Computed values

r²SCAN+rVV10 gives Fe2Ni (space group Fm-3m) a unit-cell volume of 162.4 Å³, a number of formula units Z of 4 and a volume per atom of 13.53 Å³. DFT (PBEsol) gives HgPbO3 (space group R32) a cell volume V (hexagonal axes, 30 atoms) of 445.5 Å³. DFT (r2SCAN) gives Ni3InAs (space group Pbcm) a cell volume V (20 atoms) of 273.6 Å³. DFT (r2SCAN) predicts that chalcopyrite CaGeN2 has a volume of the unit cell of 210.1 Å³ and a number of formula units Z of 4.